First-principles data

With DFT (PBEsol), we obtain for rocksalt KH a unit cell volume (Z = 4) of 176.0 Å³.